ZrNbAs (I4/mmm) by DFT (PBEsol) => volume of the unit cell 215.4 Å³, number of atoms in the cell 12, volume per atom 17.95 Å³
Ti3MoIr2 (Cmmm, no. 65) by BLYP => volume of the unit cell 189.2 Å³, number of formula units Z 2
RbNa2Au3BiAs (R3m) by SevenNet-0 (machine-learned potential) (remark: doubtful: it relaxed to a cell whose proportions differ from the given one's by over 8%) => volume of the unit cell (hexagonal axes, 24 atoms) 675.5 Å³
InGaAs2 (Fdd2, no. 43) by DFT-LDA => volume of the unit cell (32 atoms) 793.2 Å³, volume per atom 24.79 Å³